Calculated properties

ZnTe doped to 10^17.5 cm⁻³ with nitrogen and grown at 320 °C in 10^0 bar of hydrogen with the anion chemical potential a fraction 0 of the way from the anion-poor to the anion-rich limit; VASP (PBEsol); log₁₀ of the valence-band hole concentration in cm⁻³ 16.12
niobium-doped WSe₂ with a dopant concentration of 10^19.85 cm⁻³, annealed at 425 °C after growth at 900 °C, an anion share of 0.3 and a hydrogen partial pressure of 10^−3.5 bar; VASP (PBEsol with hybrid band edges); log₁₀ of the valence-band hole concentration in cm⁻³ 19.07; base-10 logarithm of the equilibrium solubility in cm⁻³ 20.69; μ − μ_sat -0.515 eV